Simulation summary

* CaPd$_{2}$Si$_{2}$ [I4/mmm]: r²SCAN volume 17.4 Å³ per atom